DFT results

When diamond cubic Si is calculated with DFT (r2SCAN), the specific heat c at T = 300 K is 0.706 kJ/(kg K).
We ran DFT (r2SCAN) on NbBO4 in I4_1/amd, No. 141 and found that its specific heat c at T = 300 K is 0.537 kJ/(kg K).
When Y7ScO12 in C2/c is calculated with DFT (r2SCAN), the specific heat c at T = 300 K is 0.472 kJ/(kg K).